Simulation summary

According to DFT-r2SCAN, Rh2InAl in P4/mmm has a Rh 4d electron count per atom (filled states) of 8.5, an EF-referenced center of mass of the occupied Rh 4d partial DOS of -2.74 eV, an In 5s electron count per atom (filled states) of 0.9, an EF-referenced center of mass of the occupied In 5s partial DOS of -7.10 eV, an In 5p electron count per atom (filled states) of 2.0 and an EF-referenced center of mass of the occupied In 5p partial DOS of -4.30 eV.
At the DFT-r2SCAN level, rhombohedral YScB2O6 in R-3, No. 148 shows an Y 4d electron count per atom (filled states) of 1.0, a centre of gravity of the occupied Y 4d states with respect to the top of the valence band of -3.01 eV, a Sc 3d electron count per atom (filled states) of 1.1, a centre of gravity of the occupied Sc 3d states with respect to the top of the valence band of -2.94 eV, a B 2p electron count per atom (filled states) of 1.0 and a centre of gravity of the occupied B 2p states with respect to the top of the valence band of -4.25 eV.
According to DFT-r2SCAN, SrRuAsF in P4/nmm has a F 2p electron count per atom (filled states) of 5.8 and an EF-referenced center of mass of the occupied F 2p partial DOS of -6.59 eV.
At the r2SCAN+rVV10 level, orthorhombic Ac3As2Se in Immm, No. 71 shows an Ac 6d electron count per atom (filled states) of 2.0, an Ac 5f electron count per atom (filled states) of 0.4, an EF-referenced center of mass of the occupied Ac 5f partial DOS of -3.33 eV, an As 4s electron count per atom (filled states) of 1.5, an EF-referenced center of mass of the occupied As 4s partial DOS of -10.48 eV and an As 4p electron count per atom (filled states) of 3.8.